Simulation summary

NpRb₂Br₄Cl₂ in C2/m / r2SCAN+U / energy above the convex hull 6 meV/atom / theoretical density 4.22 g/cm3
CdCsBrCl₂ in P4/mmm / r2SCAN+rVV10 / energy above the convex hull 12 meV/atom / energy of cohesion 2.97 eV per atom / theoretical density 4.39 g/cm3